Computed values

Formula  Space group  Method  Result
CuGaP2Cl4  Ccce  r2SCAN+rVV10  electron effective mass along the c axis 4.7 m0; electron effective mass along b 8.5 m0; conduction-band effective mass along a 19 m0
triclinic C7H6Cl2O3S  P-1  r2SCAN+rVV10  electron effective mass at 20° from the a axis 6.4 m0; electron effective mass at 17° from the normal to the ac plane 11 m0; effective mass of electrons at an angle of 16° to the normal of the ab plane 17 m0
trigonal Cs2O7Sb2Sc2  P-3m1  r2SCAN meta-GGA  m_n* parallel to the (001) plane 0.89 m0; electron effective mass along the c axis 0.98 m0
monoclinic Cs2SeSn2Te2  C2/m  r2SCAN+rVV10  electron effective mass along b 1.3 m0; effective electron mass at 12° to the a* axis 1.6 m0; effective mass of electrons at an angle of 12° to the crystallographic c axis 4.6 m0
monoclinic BiS6Sc2Tl3  C2/m  r2SCAN meta-GGA  electron effective mass along b 0.27 m0; electron effective mass along a direction 11° from [101] 0.33 m0; electron effective mass along a direction 3° from [10−1] 0.41 m0
rhombohedral F6MoV  R-3  r2SCAN+U  m_n* parallel to the (001) plane 17 m0; electron effective mass along the c axis 15 m0
trigonal F6HgInK  P-31c  r2SCAN meta-GGA  m_n* parallel to the (001) plane 0.66 m0; electron effective mass along the c axis 0.95 m0
Fr2Rh3S4  Fmmm  r2SCAN+rVV10  conduction-band effective mass along a 2.3 m0; electron effective mass along b 3.4 m0
monoclinic AlS4SrY  P21/m  r2SCAN meta-GGA  electron effective mass along a direction 10° from [10−1] 0.45 m0; electron effective mass along b 0.64 m0; effective electron mass at 22° to the a* axis 0.71 m0
La2MgO4  I4/mmm  r2SCAN meta-GGA  m_n* parallel to the (001) plane 0.52 m0; electron effective mass along the c axis 0.77 m0
beta-NaO5PTi  -  r2SCAN meta-GGA  electron effective mass along the c axis 8.3 m0; electron effective mass along b 13 m0
NpO3  I4/mcm  r2SCAN meta-GGA  m_n* parallel to the (001) plane 4.2 m0; electron effective mass along the c axis 0.98 m0